Within r2SCAN+U, Tl2HgPu3O12 (P-1) is found to have a M_tot per f.u. of 2.00 μ_B.
YAl3O6 (No. 15) was studied in r²SCAN, where its total magnetic moment per formula unit equals 0.00 μB.